{"compound": "Ti3Ir", "space_group": "Immm", "method": "r2SCAN meta-GGA", "unit cell volume [Å³]": 124.6, "number of formula units Z": 2}
{"compound": "MgCdTe2", "space_group": "I-42d", "method": "DFT-LDA", "unit cell volume [Å³]": 528.3, "number of formula units Z": 4}
{"compound": "NaCaUCl6", "space_group": "P-31c", "method": "r2SCAN+U", "unit cell volume (Z = 2) [Å³]": 526.3}
{"compound": "VW3CN3", "space_group": "Cm", "method": "DFT (PBEsol)", "unit cell volume [Å³]": 175.2, "number of formula units Z": 2}
{"compound": "LiYbW2O8", "space_group": "P2/c", "method": "r2SCANh", "unit cell volume (Z = 2) [Å³]": 284.9, "volume per atom [Å³]": 11.87}
{"compound": "Sr2Hf7O16", "space_group": "R-3", "method": "r2SCAN meta-GGA", "unit cell volume (hexagonal axes, 75 atoms) [Å³]": 939.0}
{"compound": "GeTe2", "space_group": "P41212", "method": "AM05", "unit cell volume [Å³]": 399.0, "number of formula units Z": 4}
{"compound": "Cu5NiCo2", "space_group": "I4/mmm", "method": "EAM (force field)", "unit cell volume (Z = 2) [Å³]": 184.1, "volume per atom [Å³]": 11.51}
{"compound": "Sr2WTiO6", "space_group": "C2/m", "method": "DFT (PBEsol)", "unit cell volume [Å³]": 242.7, "number of formula units Z": 2}
{"compound": "BaCaCdTe3", "space_group": "Cmcm", "method": "DFT (PBEsol)", "unit cell volume (Z = 4) [Å³]": 794.3}
{"compound": "antimony(III) sulfide", "space_group": "P2_1/m", "method": "HISS", "unit cell volume (10 atoms) [Å³]": 259.2, "volume per atom [Å³]": 25.92}
{"compound": "ZrMnCo3Cu", "space_group": "R3m", "method": "SevenNet-l3i5 (machine-learned potential)", "unit cell volume (hexagonal axes, Z = 3) [Å³]": 233.6, "volume per atom [Å³]": 12.98}
{"compound": "CaZn5As4", "space_group": "P-3m1", "method": "PET-MAD-S 1.6 (machine-learned potential)", "unit cell volume (Z = 1) [Å³]": 195.7}
{"compound": "Cd4ZnS5", "space_group": "Imm2", "method": "Stillinger-Weber (force field)", "unit cell volume [Å³]": 474.9, "number of formula units Z": 2}
{"compound": "WMoSe2Te2", "space_group": "P-6m2", "method": "PET-OMat-S+D3(BJ) (machine-learned potential)", "unit cell volume [Å³]": 131.8, "number of atoms in the cell": 6, "volume per atom [Å³]": 21.96}
{"compound": "Sr2Co2O5", "space_group": "Ima2", "method": "vdW-DF3-opt2", "unit cell volume (Z = 4) [Å³]": 462.6}
{"compound": "Ca2YO3", "space_group": "P-3m1", "method": "MACE-MPA-0 (machine-learned potential)", "unit cell volume [Å³]": 87.35, "number of formula units Z": 1, "volume per atom [Å³]": 14.56}
{"compound": "DyPo", "space_group": "R-3m", "method": "r2SCAN meta-GGA", "unit cell volume (hexagonal axes, Z = 3) [Å³]": 204.4, "volume per atom [Å³]": 34.07}
{"compound": "Mg3Nd", "space_group": "Fm-3m", "method": "MACE-MPA-0 (machine-learned potential)", "unit cell volume [Å³]": 403.2, "number of atoms in the cell": 16, "volume per atom [Å³]": 25.20}
{"compound": "NaAg2YCl6", "space_group": "R-3", "method": "r2SCAN meta-GGA", "unit cell volume (hexagonal axes, Z = 3) [Å³]": 780.6}
{"compound": "Rh3Cu", "space_group": "R-3m", "method": "r2SCAN meta-GGA", "unit cell volume (hexagonal axes, 12 atoms) [Å³]": 159.4, "volume per atom [Å³]": 13.28}
{"compound": "Hf3SnO8", "space_group": "Fmm2", "method": "SevenNet-0 (machine-learned potential)", "unit cell volume (48 atoms) [Å³]": 551.4}
{"compound": "ordered CdS0.25Se0.25Te0.5", "space_group": "R3m", "method": "Stillinger-Weber (force field)", "unit cell volume (hexagonal axes) [Å³]": 718.4, "number of atoms in the cell": 24, "volume per atom [Å³]": 29.93}
{"compound": "Cs2CeI6", "space_group": "Fm-3m", "method": "DFT (PBE)", "unit cell volume (Z = 4) [Å³]": 1828, "volume per atom [Å³]": 50.77}
{"compound": "CoPd", "space_group": "Fd-3m", "method": "DFT (PBE)", "unit cell volume (32 atoms) [Å³]": 429.4}
{"compound": "NbTa2Si6", "space_group": "C2/m", "method": "DFT (PBE)", "unit cell volume [Å³]": 266.0, "number of atoms in the cell": 18}
{"compound": "Sc2TiO5", "space_group": "Cmc2_1", "method": "HSE06 hybrid DFT", "unit cell volume [Å³]": 397.1, "number of atoms in the cell": 32}
{"compound": "AlMo3Si2(NH)2(OH)N6", "space_group": "Cm", "method": "r2SCAN+D4", "unit cell volume (36 atoms) [Å³]": 336.6}
{"compound": "CsKV2N4", "space_group": "I-4m2", "method": "r2SCAN meta-GGA", "unit cell volume [Å³]": 282.7, "number of atoms in the cell": 16}
{"compound": "3C-elemental silver", "method": "EAM (force field)", "unit cell volume [Å³]": 68.41, "number of atoms in the cell": 4}
{"compound": "SnGeCSe", "space_group": "R3m", "method": "DFT (PBEsol)", "unit cell volume (hexagonal axes, Z = 3) [Å³]": 257.1}
{"compound": "C2I2F4", "space_group": "P2_1/c", "method": "r2SCAN+rVV10", "unit cell volume [Å³]": 316.8, "number of formula units Z": 2}